DFT results

compound  space group  method  elastic stiffness constant C$_{46}$ [GPa]
La3YN4  P2/c  DFT-r2SCAN  -17.9